Simulation summary

- BaTbIO6 (P312, no. 149): DFT (r2SCAN) electron density-of-states effective mass 0.60 mₑ, conduction band effective density of states N_c at 300 K 1.2e+19 cm⁻³, gap to the next-higher conduction band 3.59 eV, effective mass of a hole (m*_h) 4.1 mₑ, valence-band density-of-states effective mass 3.2 mₑ, N_V (300 K) 1.4e+20 cm⁻³
- Rb2K3AgP2 (P6_3/mmc, no. 194): r2SCAN+rVV10 electron density-of-states effective mass 0.28 mₑ, conduction band effective density of states N_c at 300 K 3.8e+18 cm⁻³, gap to the next-higher conduction band 0.80 eV, effective mass of a hole (m*_h) 3.2 mₑ, valence-band density-of-states effective mass 8.7 mₑ, N_V (300 K) 6.5e+20 cm⁻³
- Rb6SeBr2Cl2 (C2/m, no. 12): r2SCAN+rVV10 electron density-of-states effective mass 0.51 mₑ, conduction band effective density of states N_c at 300 K 9.2e+18 cm⁻³, gap to the next-higher conduction band 1.97 eV, effective mass of a hole (m*_h) 50 mₑ, valence-band density-of-states effective mass 18 mₑ, N_V (300 K) 1.9e+21 cm⁻³
- RbCaICl2 (P4/mmm, no. 123): r2SCAN+rVV10 electron density-of-states effective mass 0.39 mₑ, conduction band effective density of states N_c at 300 K 6e+18 cm⁻³, gap to the next-higher conduction band 0.21 eV, effective mass of a hole (m*_h) 1.9 mₑ, valence-band density-of-states effective mass 3.6 mₑ, N_V (300 K) 1.7e+20 cm⁻³
- CoPd2O6 (P-31m, no. 162): r2SCAN+U+rVV10 electron density-of-states effective mass 3.8 mₑ, conduction band effective density of states N_c at 300 K 1.9e+20 cm⁻³, separation between the lowest conduction band and the next one of the same spin 0.00 eV, effective mass of a hole (m*_h) 3.1 mₑ, valence-band density-of-states effective mass 7.3 mₑ, N_V (300 K) 4.9e+20 cm⁻³
- Na2TlRhCl6 (R3): r2SCAN+rVV10 electron density-of-states effective mass 3.4 mₑ, conduction band effective density of states N_c at 300 K 1.5e+20 cm⁻³, gap to the next-higher conduction band 0.14 eV, effective mass of a hole (m*_h) 2.8 mₑ, valence-band density-of-states effective mass 5.2 mₑ, N_V (300 K) 3e+20 cm⁻³
- C10H11NO2S (P-1, no. 2): r2SCAN+rVV10 electron density-of-states effective mass 13 mₑ, conduction band effective density of states N_c at 300 K 1.2e+21 cm⁻³, gap to the next-higher conduction band 0.05 eV, effective mass of a hole (m*_h) 19 mₑ, valence-band density-of-states effective mass 17 mₑ, N_V (300 K) 1.7e+21 cm⁻³
- CuNbS3 (Pnma, no. 62): DFT (r2SCAN) electron density-of-states effective mass 3.1 mₑ, conduction band effective density of states N_c at 300 K 1.4e+20 cm⁻³, gap to the next-higher conduction band 0.00 eV, effective mass of a hole (m*_h) 1.1 mₑ, valence-band density-of-states effective mass 2.6 mₑ, N_V (300 K) 1e+20 cm⁻³